DFT results

r2SCAN meta-GGA run on Ruddlesden–Popper Ba3Zr2O7 finished: formation energy from the elements = -3.47 eV atom⁻¹
HSE06, as a correction to r²SCAN+rVV10 run on monoclinic Bi2AsS2 (20-1) (C2/m, #12) finished: surface IP_HSE06 = 4.27 eV, electron affinity χ of the lowest-energy surface calculated with HSE06 = 3.64 eV
HSE06 hybrid DFT run on orthorhombic RbAgNpS3 (Cmcm, #63) finished: calculated direct band gap = 2.02 eV
r²SCAN+rVV10 run on triclinic SbBr2Cl9 (01-1) (P-1, #2) finished: γ_surf = 0.10 J/m2